Simulation summary

formula, space group, theory, result
NiSO₄, Cmcm, MS2, unit cell volume (24 atoms) 255.6 Å³; volume per atom 10.65 Å³
V₈O, P4₂/mnm, r²SCAN, unit cell volume (18 atoms) 223.0 Å³
InBi, P4/nmm, PET-OMat-S (machine-learned potential), unit cell volume 125.7 Å³; number of atoms in the cell 4; volume per atom 31.42 Å³
ordered YIn₁.₅Ga₁.₅N₄, P3m1, PBEsol, unit cell volume 231.9 Å³; number of atoms in the cell 16
CaS₂C₂O₆H₆, R3̄, rev-vdW-DF2, unit cell volume (hexagonal axes) 695.4 Å³; number of formula units Z 3
costibite CoSbS, Pmn2₁, PBE, unit cell volume (6 atoms) 105.7 Å³
ScIrAl₂, Cmcm, r²SCAN, unit cell volume 275.2 Å³; number of formula units Z 4; volume per atom 17.20 Å³
As2Te3, Cc, rev-vdW-DF2, unit cell volume (20 atoms) 594.4 Å³
Pt₅Al₃, Cmmm, r²SCAN, unit cell volume 232.9 Å³; number of formula units Z 2; volume per atom 14.55 Å³
TiV₂Pd, Ama2, r²SCAN, unit cell volume 234.2 Å³; number of atoms in the cell 16
V₂TaSn, Cmcm, r²SCAN, unit cell volume (Z = 4) 259.4 Å³
ordered Sr₀.₅Ca₀.₅GeN, P2₁/m, PET-OMat-S (machine-learned potential), unit cell volume 210.6 Å³; number of atoms in the cell 12
Ba₂MoAgO₆, C2/m, PBEsol, unit cell volume 281.6 Å³; number of formula units Z 2; volume per atom 14.08 Å³
HfIn₂Al, I4̄m2, AM05, unit cell volume (Z = 2) 160.6 Å³
MoTiS₄, P4̄m2, PBEsol, unit cell volume (Z = 1) 102.7 Å³; volume per atom 17.11 Å³
V₂OF₂, P3̄m1, r2SCAN+rVV10, unit cell volume 54.65 Å³; number of formula units Z 1
GeSi₁₁, Cm, MACE-MPA-0 (machine-learned potential), unit cell volume 498.8 Å³; number of formula units Z 2
HgP₂, Pna2₁, PBEsol, unit cell volume (Z = 4) 271.8 Å³
Cd₂FeHgTe₄, Pmm2, PET-OMat-S (machine-learned potential), unit cell volume 275.4 Å³; number of atoms in the cell 8
K2AlTlTe4, I-42m, r2SCAN+D3(BJ), unit cell volume (Z = 2) 531.6 Å³; volume per atom 33.23 Å³
ordered AlP₀.₅As₀.₅, R3̄m, PBEsol, unit cell volume (hexagonal axes) 204.3 Å³; number of atoms in the cell 12
SrCu₂Al₅, Immm, r²SCAN, unit cell volume 285.1 Å³; number of formula units Z 2
BaAgCu2F8, I-4, r2SCAN+U, unit cell volume 321.6 Å³; number of formula units Z 2; volume per atom 13.40 Å³
In₄NPAs₂, R3m, SevenNet-0 (machine-learned potential), unit cell volume (hexagonal axes) 601.9 Å³; number of formula units Z 3